DFT results

When Ra4AsI5 (Immm) is calculated with r2SCAN+rVV10, the mean Bader basin volume (Ra) is 34.8 Å³, the mean Bader basin volume (As) is 52.8 Å³ and the mean Bader basin volume (I) is 56.9 Å³. We ran DFT (r2SCAN) on Rh2PdZn3 (Cmmm) and found that its mean Bader basin volume (Rh) is 16.4 Å³, its mean Bader basin volume (Pd) is 16.1 Å³ and its mean Bader basin volume (Zn) is 10.6 Å³. We ran r2SCAN+rVV10 on NpHCl5 (C2/c) and found that its mean Bader basin volume (Np) is 18.7 Å³, its mean Bader basin volume (H) is 2.6 Å³ and its mean Bader basin volume (Cl) is 32.0 Å³. We ran DFT (r2SCAN) on LaAgAu4 (F-43m) and found that its mean Bader basin volume (La) is 20.5 Å³, its mean Bader basin volume (Ag) is 20.7 Å³ and its mean Bader basin volume (Au) is 20.4 Å³. We ran DFT (r2SCAN) on Ba4SrInGa5 (P-6m2) and found that its mean Bader basin volume (Ba) is 30.7 Å³, its mean Bader basin volume (Sr) is 25.1 Å³, its mean Bader basin volume (In) is 63.6 Å³ and its mean Bader basin volume (Ga) is 26.5 Å³. When AgBiCr4O14 (I4) is calculated with DFT (r2SCAN), the mean Bader basin volume (Ag) is 17.2 Å³, the mean Bader basin volume (Bi) is 16.0 Å³, the mean Bader basin volume (Cr) is 7.4 Å³ and the mean Bader basin volume (O) is 16.5 Å³. We ran DFT (r2SCAN) on SrPt2ZnAl (I-4m2) and found that its mean Bader basin volume (Sr) is 17.8 Å³, its mean Bader basin volume (Pt) is 29.7 Å³, its mean Bader basin volume (Zn) is 13.8 Å³ and its mean Bader basin volume (Al) is 7.8 Å³. We ran r2SCAN+rVV10 on C14H13NO3S (P-1) and found that its mean Bader basin volume (C) is 10.3 Å³, its mean Bader basin volume (H) is 5.9 Å³, its mean Bader basin volume (O) is 17.2 Å³, its mean Bader basin volume (N) is 13.5 Å³ and its mean Bader basin volume (S) is 5.6 Å³. When C12H16OSe2 (P-1) is calculated with r2SCAN+rVV10, the mean Bader basin volume (C) is 9.6 Å³, the mean Bader basin volume (H) is 6.3 Å³, the mean Bader basin volume (O) is 12.2 Å³ and the mean Bader basin volume (Se) is 30.4 Å³. When Sr2CaAg3 (P-3m1) is calculated with DFT (r2SCAN), the mean Bader basin volume (Sr) is 20.9 Å³, the mean Bader basin volume (Ca) is 16.3 Å³ and the mean Bader basin volume (Ag) is 37.0 Å³. We ran r2SCAN+rVV10 on ordered PbBr0.5Cl1.5 (P3m1) and found that its mean Bader basin volume (Pb) is 24.9 Å³, its mean Bader basin volume (Br) is 39.2 Å³ and its mean Bader basin volume (Cl) is 33.0 Å³. We ran DFT (r2SCAN) on Rb2PbP4O12 (I-4) and found that its mean Bader basin volume (Rb) is 25.0 Å³, its mean Bader basin volume (Pb) is 20.7 Å³, its mean Bader basin volume (P) is 3.0 Å³ and its mean Bader basin volume (O) is 16.7 Å³. We ran DFT (r2SCAN) on LaCu12Be (Fm-3c) and found that its mean Bader basin volume (La) is 21.6 Å³, its mean Bader basin volume (Cu) is 13.4 Å³ and its mean Bader basin volume (Be) is 2.7 Å³. We ran r2SCAN+rVV10 on ordered CsAuSe0.5S0.5 (Amm2) and found that its mean Bader basin volume (Cs) is 36.4 Å³, its mean Bader basin volume (Au) is 32.1 Å³, its mean Bader basin volume (Se) is 33.8 Å³ and its mean Bader basin volume (S) is 30.6 Å³. We ran DFT (r2SCAN) on Ta2Mn3Fe (R-3m) and found that its mean Bader basin volume (Ta) is 15.4 Å³, its mean Bader basin volume (Mn) is 12.5 Å³ and its mean Bader basin volume (Fe) is 13.1 Å³. When KLiWBr6 (P-31c) is calculated with r2SCAN+U+rVV10, the mean Bader basin volume (K) is 21.8 Å³, the mean Bader basin volume (Li) is 3.8 Å³, the mean Bader basin volume (W) is 14.4 Å³ and the mean Bader basin volume (Br) is 39.3 Å³.